Calculated properties

Formula & Symmetry & Functional & Remark & Result \\
\hline
tetragonal CaO$_6$SrTiZr & I$\bar{4}$, #82 & rigid-ion Morse (force field) & - & volume of the conventional unit cell 253.4 Å³; number of atoms in the cell 20 \\
rhombohedral AlInO$_3$ & R3m, #160 & DFT (r2SCAN) & - & conventional cell volume (hexagonal axes, Z = 3) 155.4 Å³; volume per atom 10.36 Å³ \\
tetragonal CoGe$_2$Ni$_2$Pt & P4mm, #99 & MACE-MPA-0 (machine-learned potential) & - & conventional cell volume 79.19 Å³; number of formula units Z 1 \\
cubic PdScSn & F$\bar{4}$3m, #216 & DFT (LDA) & - & conventional cell volume (Z = 4) 245.4 Å³; volume per atom 20.45 Å³ \\
orthorhombic thorium digermanide & Cmcm, #63 & DFT (r2SCAN) & - & cell volume V (Z = 4) 282.9 Å³ \\
orthorhombic Hf$_2$O$_8$TiW & C222, #21 & optPBE-vdW & - & volume of the unit cell 320.0 Å³; number of atoms in the cell 24 \\
γ-CuTi-type AgTi & - & r2SCAN+rVV10 & - & conventional cell volume 67.56 Å³; number of atoms in the cell 4 \\
PbVCO & P3m1 & DFT (PBEsol) & - & volume of the unit cell (Z = 1) 62.28 Å³ \\
Ru$_{3}$PrB$_{2}$ & P6/mmm & DFT (r2SCAN) & - & cell volume 81.06 Å³; number of formula units Z 1 \\
triclinic Al$_4$AsGa$_2$P$_2$Sb$_3$ & P1, #1 & MACE-MPA-0+D3(BJ) (machine-learned potential) & - & cell volume V (12 atoms) 292.4 Å³ \\
monoclinic lithium ruthenate & C2/c, #15 & DFT (r2SCAN) & - & unit cell volume (Z = 8) 415.7 Å³ \\
monoclinic K$_6$NbO$_{16}$Ta & C2, #5 & DFT (PBE) & - & cell volume 769.3 Å³; number of atoms in the cell 48; volume per atom 16.03 Å³ \\
tetragonal AgMg$_2$Sn$_2$ & I4$_1$/amd, #141 & SevenNet-0 (machine-learned potential) & doubtful: it relaxed to a cell whose proportions differ from the given one's by over 8% & unit cell volume 481.6 Å³; number of formula units Z 4; volume per atom 24.08 Å³ \\
tetragonal CaGa$_5$Sc$_4$ & P4/mmm, #123 & DFT (PBEsol) & - & unit cell volume 190.7 Å³; number of atoms in the cell 10 \\
tetragonal lithium orthoantimonate & I4/mmm, #139 & mBEEF & - & unit cell volume 144.9 Å³; number of formula units Z 2 \\
tetragonal CNNbTi & P4/mmm, #123 & DFT (r2SCAN) & - & unit cell volume 41.85 Å³; number of formula units Z 1 \\